SrSe(100) on InGaAs2(100) [zincblende (110)]; r²SCAN+rVV10 with HSE06 band edges; valence band offset ΔE_v (positive if lower in InGaAs2): -1.17 eV; conduction band offset ΔE_c (positive if lower in InGaAs2): 1.21 eV
BiSc2Te in P63/mmc; r²SCAN+rVV10; mean atomic volume: 26 Å³ per atom
In2NaF7 in Cmmm; r²SCAN; number of 5s electrons per indium atom in filled states: 0.4; centre of gravity of the occupied In 5s states with respect to the top of the valence band: -4.49 eV; number of 5p electrons per indium atom in filled states: 0.5; centre of gravity of the occupied In 5p states with respect to the top of the valence band: -2.72 eV; number of 2p electrons per fluorine atom in filled states: 5.7; centre of gravity of the occupied F 2p states with respect to the top of the valence band: -1.59 eV
ZnPt5Ti6 in C2/m; r²SCAN; plasma energy: 3.32 eV; rms Fermi velocity ⟨v_F²⟩^(1/2): 3.17 ×10⁵ m/s; resistivity–mean free path product (ρλ): 15.4 ×10⁻¹⁶ Ω m²; minimum plasma frequency: 2.87 eV; ħω_p (max): 3.73 eV; ρλ product along the best axis: 13.0 ×10⁻¹⁶ Ω m²